At the vdW-DF level, RhCo [P-6m2] shows a cell volume of 26.95 Å³ and a number of atoms in the cell of 2. At the PET-OMat-S (machine-learned potential) level, NiRhF6 [R-3] shows a cell volume (hexagonal axes, 24 atoms) of 303.1 Å³ and a volume per atom of 12.63 Å³. At the SevenNet-0 (machine-learned potential) level, UAsS [P4/nmm] shows a cell volume (6 atoms) of 120.8 Å³. According to GGA-PBE, ScZr2C3 [I4/mmm] has a cell volume (Z = 2) of 154.6 Å³. At the r²SCAN+rVV10 level, NiAg2In4 [R-3m] shows a cell volume (hexagonal axes) of 447.3 Å³ and a number of atoms in the cell of 21. According to PET-OMAD-S (machine-learned potential), Mg2ScWS6 [R3] has a cell volume (hexagonal axes, 30 atoms) of 581.2 Å³. According to HSE06+D3, zinc-blende tin carbide [F-43m] has a cell volume of 123.9 Å³ and a number of atoms in the cell of 8. According to r²SCAN, NaO2I [C2/c] has a cell volume of 264.0 Å³ and a number of formula units Z of 4. At the r²SCAN level, SrCaMoO5 [P2_12_12_1] shows a cell volume of 422.4 Å³ and a number of formula units Z of 4. According to GGA-PBEsol, CoCuInSb [P2/m] has a cell volume (8 atoms) of 137.9 Å³. According to GGA-PBEsol, BaPbTi2O6 [I4mm] (remark: doubtful: it relaxed to a cell whose proportions differ from the given one's by over 8%) has a cell volume (Z = 2) of 255.7 Å³. At the r²SCAN+U level, Pb2TiTcO6 [Amm2] shows a cell volume of 251.6 Å³ and a number of formula units Z of 2. According to r²SCAN, InWO3 [P2_1/c] has a cell volume of 915.6 Å³ and a number of atoms in the cell of 60. At the GGA-PBE level, Li5Pb6 [Immm] shows a cell volume (Z = 2) of 527.1 Å³ and a volume per atom of 23.96 Å³. According to GGA-PBEsol, beryllium telluride [P4_2/mnm] has a cell volume of 185.8 Å³, a number of formula units Z of 4 and a volume per atom of 23.23 Å³. At the MACE-MPA-0 (machine-learned potential) level, ordered NaTa0.5Nb0.5O3 [Cm] shows a cell volume (20 atoms) of 257.7 Å³. At the r²SCAN+rVV10 level, manganese(II) bromide [P2/m] shows a cell volume (12 atoms) of 307.4 Å³. At the r²SCAN+SOC level, FrK3F4 [Cmmm] shows a cell volume of 344.1 Å³, a number of formula units Z of 2 and a volume per atom of 21.50 Å³. At the r²SCAN level, AcCO [C2/m] shows a cell volume of 231.0 Å³ and a number of atoms in the cell of 12. At the r²SCAN level, TiAlB4 [P6/mmm] shows a cell volume of 51.06 Å³, a number of atoms in the cell of 6 and a volume per atom of 8.510 Å³. At the MACE-MPA-0 (machine-learned potential) level, copper aluminate [Fd-3m] shows a cell volume of 545.5 Å³, a number of formula units Z of 8 and a volume per atom of 9.740 Å³. At the GGA-PBE level, niobium shows a cell volume of 36.26 Å³, a number of atoms in the cell of 2 and a volume per atom of 18.13 Å³. According to GGA-PBEsol, Au3Pd [Pmm2] has a cell volume (4 atoms) of 65.52 Å³. At the r²SCAN level, La4Al3I6 [P-31m] shows a cell volume of 1016 Å³ and a number of formula units Z of 2. According to mBEEF, Ta2Nb3V [R-3m] has a cell volume (hexagonal axes) of 309.2 Å³ and a number of formula units Z of 3. According to r²SCAN+D3(BJ), C20H18N4 [P-1] has a cell volume of 389.9 Å³ and a number of formula units Z of 1. According to r²SCAN+rVV10, Rb8BaLa6HfO16 [C2/m] has a cell volume (Z = 2) of 1221 Å³ and a volume per atom of 19.08 Å³. At the HSE level, lanthanum(III) tungstate [P-42_1m] shows a cell volume (34 atoms) of 654.5 Å³ and a volume per atom of 19.25 Å³. At the r²SCAN level, Cu4MnTe4 [C2/m] shows a cell volume (18 atoms) of 403.6 Å³ and a volume per atom of 22.42 Å³. At the HSE level, In2Ga2AlAs5 [Imm2] shows a cell volume of 500.2 Å³ and a number of formula units Z of 2. At the MACE-MPA-0 (machine-learned potential) level, ordered ZrNbAl0.5Ga0.5 [I4mm] shows a cell volume of 935.7 Å³ and a number of atoms in the cell of 48. According to r²SCAN, Nd3Mg3AgCd2 [P-62m] has a cell volume of 236.1 Å³, a number of formula units Z of 1 and a volume per atom of 26.23 Å³.